Calculated properties

According to HSE06, ScNiCuAl (F-43m) has a volume of the conventional unit cell of 228.9 Å³, a number of formula units Z of 4 and a volume per atom of 14.31 Å³. According to PET-OMAD-S+D3(BJ) (machine-learned potential), wurtzite magnesium telluride (P6_3mc) has a volume of the conventional unit cell of 128.2 Å³ and a number of atoms in the cell of 4. According to rev-vdW-DF2, RuNi3Al4 (P4/mmm) has a volume of the conventional unit cell (8 atoms) of 98.50 Å³ and a volume per atom of 12.31 Å³. At the r2SCAN+rVV10+SOC level, RhCu2Al2 (Cm) shows a volume of the conventional unit cell of 128.8 Å³ and a number of formula units Z of 2. According to r2SCAN, Nb2W6Mo3 (C2/m) has a volume of the conventional unit cell of 355.3 Å³ and a number of formula units Z of 2. According to rev-vdW-DF2, Si8SeS3 (Cm) (remark: doubtful: it relaxed to a cell whose proportions differ from the given one's by over 8%) has a volume of the conventional unit cell (24 atoms) of 520.3 Å³. According to r2SCAN, lithium rubidium molybdate (RbLiMoO4) (P2_13) has a volume of the conventional unit cell of 531.4 Å³, a number of formula units Z of 4 and a volume per atom of 18.98 Å³. According to SevenNet-0 (machine-learned potential), Pb2ZrHfO6 (Fm-3m) has a volume of the conventional unit cell of 585.3 Å³, a number of formula units Z of 4 and a volume per atom of 14.63 Å³. According to PET-OMat-S (machine-learned potential), ordered Ta2.5Nb0.5B2 (P4/m) has a volume of the conventional unit cell of 127.5 Å³, a number of atoms in the cell of 10 and a volume per atom of 12.75 Å³. At the PBEsol level, Ge2HgS2Te (P-3m1) shows a volume of the conventional unit cell of 129.4 Å³, a number of atoms in the cell of 6 and a volume per atom of 21.56 Å³. At the r2SCAN level, dipotassium dimolybdate (K2Mo2O7) (P-1) shows a volume of the conventional unit cell (22 atoms) of 351.8 Å³. According to PBEsol, Ti4AlN3 (P63/mmc) has a volume of the conventional unit cell of 177.0 Å³ and a number of atoms in the cell of 16. According to LDA, Y2Ir2Li (Immm) has a volume of the conventional unit cell (10 atoms) of 187.1 Å³. According to EAM (force field), Pd5Pt (P-62m) has a volume of the conventional unit cell of 88.50 Å³, a number of formula units Z of 1 and a volume per atom of 14.75 Å³. According to PBE, Co2CrGe (Fm-3m) has a volume of the conventional unit cell (16 atoms) of 188.8 Å³. According to rSCAN, CsPbCl2Br perovskite (P4/mmm) has a volume of the conventional unit cell (5 atoms) of 189.7 Å³ and a volume per atom of 37.95 Å³. According to r2SCAN, Mg7S3Te4 (R3m) has a volume of the conventional unit cell (hexagonal axes) of 1201 Å³ and a number of atoms in the cell of 42. At the HSE06 level, Ba2NbN3 (C2/c) shows a volume of the conventional unit cell of 962.5 Å³ and a number of atoms in the cell of 48. At the r2SCAN level, Sr2Zn3GaSn4 (P-4m2) shows a volume of the conventional unit cell of 248.1 Å³ and a number of formula units Z of 1. At the MACE-MPA-0 (machine-learned potential) level, Li2TaNbO6 (C2) shows a volume of the conventional unit cell of 252.8 Å³ and a number of atoms in the cell of 20. According to PBE, NaCl-type yttrium monoantimonide has a volume of the conventional unit cell of 239.6 Å³ and a number of formula units Z of 4. At the PBEsol level, Ni3Sn-type UPt3 shows a volume of the conventional unit cell of 138.2 Å³ and a number of atoms in the cell of 8. At the r2SCAN+rVV10 level, Ga5AlP5As (P3m1) shows a volume of the conventional unit cell (12 atoms) of 246.3 Å³ and a volume per atom of 20.52 Å³. At the r2SCAN+SOC level, Ta2Co (I4/mcm) shows a volume of the conventional unit cell of 183.3 Å³ and a number of formula units Z of 4. According to r2SCAN, ZrNb2Ga2 (P4/mbm) has a volume of the conventional unit cell of 176.4 Å³ and a number of formula units Z of 2. According to HSE06, Cu2Al2TeSe3 (C2) has a volume of the conventional unit cell of 372.8 Å³ and a number of formula units Z of 2. At the PBE level, LiPt2In3 (R3m) shows a volume of the conventional unit cell (hexagonal axes, 18 atoms) of 392.3 Å³. At the r2SCAN+rVV10+SOC level, W3Ta (Pmm2) shows a volume of the conventional unit cell of 132.0 Å³ and a number of atoms in the cell of 8. At the r2SCAN level, In2BAl2N5 (I-4m2) shows a volume of the conventional unit cell (20 atoms) of 225.3 Å³. According to r2SCAN+rVV10, Na2ZnGeSe4 (Pc) has a volume of the conventional unit cell of 398.2 Å³ and a number of atoms in the cell of 16. At the HSE06 level, K2PtTeSe (C2/m) shows a volume of the conventional unit cell of 606.8 Å³ and a number of formula units Z of 4. According to PBE+U, Rb2GdAgCl6 (Fm-3m) has a volume of the conventional unit cell (40 atoms) of 1266 Å³ and a volume per atom of 31.65 Å³.